- In3Ca4Si in Pmm2, orthorhombic: DFT-r2SCAN electrons per atom (filled shells, In 5s) 1.4, band centre from the Fermi level (filled shells, In 5s) -5.32 eV, electrons per atom (filled shells, In 5p) 2.9, band centre from the Fermi level (filled shells, In 5p) -1.63 eV, electrons per atom (filled shells, Si 3p) 3.7, band centre from the Fermi level (filled shells, Si 3p) -1.76 eV
- TlOBr in Pmmn, orthorhombic: r2SCAN+rVV10 electrons per atom (filled shells, O 2p) 4.9, band centre from the valence band top (filled shells, O 2p) -1.92 eV
- C8H18Cl4Si2 in P-1: r2SCAN+rVV10 electrons per atom (filled shells, Si 3p) 2.1, electrons per atom (filled shells, C 2p) 3.3, electrons per atom (filled shells, H 1s) 0.8, band centre from the valence band top (filled shells, H 1s) -4.98 eV, electrons per atom (filled shells, Cl 3p) 5.4, band centre from the valence band top (filled shells, Cl 3p) -2.70 eV
- manganostibite (Mn7SbO12As): r2SCAN+U electrons per atom (filled shells, As 4s) 0.5, band centre from the valence band top (filled shells, As 4s) -11.03 eV, electrons per atom (filled shells, As 4p) 1.2, band centre from the valence band top (filled shells, As 4p) -7.35 eV, electrons per atom (filled shells, O 2p) 5.2, band centre from the valence band top (filled shells, O 2p) -4.47 eV
- Os2NaK3O9 in P6_3/mmc, hexagonal: DFT-r2SCAN electrons per atom (filled shells, K 3p) 6.0, band centre from the Fermi level (filled shells, K 3p) -13.37 eV, electrons per atom (filled shells, Os 5d) 4.8, band centre from the Fermi level (filled shells, Os 5d) -6.76 eV, electrons per atom (filled shells, O 2p) 4.8, band centre from the Fermi level (filled shells, O 2p) -4.10 eV
- Bi2MnRa in I4/mmm, tetragonal: r2SCAN+rVV10 electrons per atom (filled shells, Mn 3d) 5.4, band centre from the Fermi level (filled shells, Mn 3d) -3.79 eV, electrons per atom (filled shells, Bi 6s) 1.8, band centre from the Fermi level (filled shells, Bi 6s) -10.64 eV, electrons per atom (filled shells, Bi 6p) 4.2, band centre from the Fermi level (filled shells, Bi 6p) -2.15 eV
- InFe2Y4Ge4 in C2/m, monoclinic: DFT-r2SCAN electrons per atom (filled shells, Y 4d) 2.2, band centre from the Fermi level (filled shells, Y 4d) -2.48 eV, electrons per atom (filled shells, Fe 3d) 6.7, band centre from the Fermi level (filled shells, Fe 3d) -2.76 eV, electrons per atom (filled shells, In 5s) 1.1, band centre from the Fermi level (filled shells, In 5s) -6.06 eV
- Sn2RhTi6 in P-62m, hexagonal: DFT-r2SCAN electrons per atom (filled shells, Sn 5p) 3.2, band centre from the Fermi level (filled shells, Sn 5p) -3.08 eV
- CaSc2S3 in P-3m1: DFT-r2SCAN electrons per atom (filled shells, Sc 3d) 1.9, electrons per atom (filled shells, S 3p) 5.0, band centre from the Fermi level (filled shells, S 3p) -5.20 eV
- KUSiO5(OH) in P21: DFT-r2SCAN electrons per atom (filled shells, H 1s) 0.3, band centre from the valence band top (filled shells, H 1s) -6.80 eV, electrons per atom (filled shells, Si 3p) 0.9, band centre from the valence band top (filled shells, Si 3p) -3.96 eV, electrons per atom (filled shells, O 2p) 4.8, band centre from the valence band top (filled shells, O 2p) -2.35 eV
- CuMg4Sr in Pmma, orthorhombic: DFT-r2SCAN electrons per atom (filled shells, Cu 3d) 9.9, band centre from the Fermi level (filled shells, Cu 3d) -3.16 eV
- Pd5Al6 in Immm: DFT-r2SCAN electrons per atom (filled shells, Pd 4d) 9.3, band centre from the Fermi level (filled shells, Pd 4d) -4.24 eV, electrons per atom (filled shells, Al 3p) 2.1, band centre from the Fermi level (filled shells, Al 3p) -4.09 eV